Compound & Space group & Theory & Result \\
\hline
Zn2SSe & No. 156 & revPBE+D3(BJ) & volume of the unit cell 83.08 Å³; number of formula units Z 1 \\
Zr5CdP4Te2 & No. 164 & r²SCAN & unit cell volume 261.8 Å³; number of atoms in the cell 12 \\
HfSi5N8 & No. 82 & GGA-PBE & unit cell volume 298.7 Å³; number of formula units Z 2 \\
InGaAl2O6 & No. 164 & MACE-MPA-0 (machine-learned potential) & volume of the unit cell 105.3 Å³; number of formula units Z 1; volume per atom 10.53 Å³ \\
TiMnCoGa & F-43m & GGA-PBEsol & unit cell volume (16 atoms) 193.1 Å³ \\
Cd3ZnO4 & Pmn21 & HSEsol & cell volume 233.6 Å³; number of formula units Z 2 \\
BaPtInSn2 & No. 44 & vdW-DF3-opt1 & unit-cell volume (10 atoms) 266.0 Å³; volume per atom 26.60 Å³ \\
K2Mg2Cd15 & R-3m & r²SCAN & conventional cell volume (hexagonal axes) 1368 Å³; number of formula units Z 3 \\
HfNb2 & No. 187 & HSE & unit cell volume (Z = 1) 58.07 Å³ \\
TaVCo2Sb2 & No. 115 & GGA-PBEsol & cell volume 99.95 Å³; number of atoms in the cell 6; volume per atom 16.66 Å³ \\
Bi3O4Cl & No. 15 & GGA-PBEsol & unit cell volume (Z = 4) 589.1 Å³ \\
BiH3F6 & R3 & HSE & unit cell volume (hexagonal axes) 375.9 Å³; number of formula units Z 3 \\
magnesium indate & No. 160 & r²SCAN & cell volume V (hexagonal axes) 531.4 Å³; number of formula units Z 6 \\
LiGdHfO4 & No. 12 & r²SCAN & unit cell volume (56 atoms) 720.7 Å³ \\
B2 AuZn & No. 221 & DFT-LDA & cell volume (Z = 1) 29.82 Å³; volume per atom 14.91 Å³ \\
zirconium monogermanide & No. 225 & r²SCAN & unit cell volume 163.8 Å³; number of formula units Z 4 \\